DFT results

## CsAuTe2Se (space group C2/c, #15)
PBEsol results
volume of the conventional unit cell (20 atoms): 688.9 Å³
volume per atom: 34.44 Å³

## RbBeInCl4 (space group P21/m)
r²SCAN+rVV10 results
volume of the unit cell (Z = 2): 376.2 Å³

## CaRhAg (space group Imma, #74)
r2SCAN results
volume of the conventional unit cell (Z = 4): 231.9 Å³

## Ru4CoPtNi2 (space group P4/mmm)
r2SCAN results
remark: doubtful
unit cell volume: 102.3 Å³
number of atoms in the cell: 8

## Cs2Na4Te3 (space group I4/mmm, #139)
r2SCAN results
cell volume: 679.7 Å³
number of formula units Z: 2

## Sc3S4 (space group C2/m, #12)
r2SCAN results
unit-cell volume: 283.1 Å³
number of atoms in the cell: 14

## NbW2Mo (space group Immm, #71)
PBEsol results
conventional cell volume (8 atoms): 127.8 Å³

## La2CuZn (space group R3m, #160)
optPBE-vdW results
unit cell volume (hexagonal axes, Z = 3): 319.6 Å³

## PtNi3S6 (space group R3, #146)
r2SCAN results
volume of the conventional unit cell (hexagonal axes, Z = 3): 464.8 Å³

## ordered Mg0.5Zn0.5C2N2S2 (space group I-4, #82)
LDA results
remark: doubtful: it relaxed to a cell whose proportions differ from the given one's by over 8%
unit-cell volume (28 atoms): 475.2 Å³
volume per atom: 16.97 Å³

## RbCuFeF7 (space group P21, #4)
r²SCAN+U results
conventional cell volume (20 atoms): 277.6 Å³
volume per atom: 13.88 Å³

## half-Heusler YNiBi (space group F-43m)
PET-OMat-S+D3(BJ) (machine-learned potential) results
unit cell volume (Z = 4): 262.3 Å³

## calcite-type ScBO3 (space group R-3c)
PBE results
cell volume V (hexagonal axes, 30 atoms): 307.6 Å³
volume per atom: 10.25 Å³

## Cs3Sn2PbI9 (space group P-3m1, #164)
PBEsol results
unit cell volume (Z = 1): 704.6 Å³

## NaCaAlTeO6 (space group P21, #4)
r²SCAN+rVV10 results
unit cell volume: 211.0 Å³
number of atoms in the cell: 20
volume per atom: 10.55 Å³

## C14H13N3O8 (space group P-1, #2)
r²SCAN+rVV10 results
cell volume (76 atoms): 665.0 Å³

## ScCu2 (space group I4/mmm, #139)
PBEsol results
cell volume: 87.45 Å³
number of formula units Z: 2

## cubic BTO (space group Pm-3m, #221)
PBE results
unit cell volume: 65.29 Å³
number of atoms in the cell: 5

## Cs6Cr7Te10 (space group Amm2, #38)
r2SCAN results
unit cell volume: 1752 Å³
number of formula units Z: 2

## NaYP2O7 (sodium yttrium pyrophosphate) (space group P21/m, #11)
r2SCAN results
volume of the conventional unit cell: 324.9 Å³
number of formula units Z: 2

## BaY2O3 (space group C2/m, #12)
optPBE-vdW results
volume of the unit cell (Z = 2): 194.7 Å³

## Au5Sn6 (space group C2/m, #12)
r2SCAN results
cell volume: 550.9 Å³
number of formula units Z: 2
volume per atom: 25.04 Å³

## NbCoPtSi2 (space group I-4m2, #119)
TM results
conventional cell volume: 138.2 Å³
number of formula units Z: 2
volume per atom: 13.82 Å³

## NiAuIn2 (space group P-3m1)
PBEsol results
unit-cell volume (Z = 1): 77.23 Å³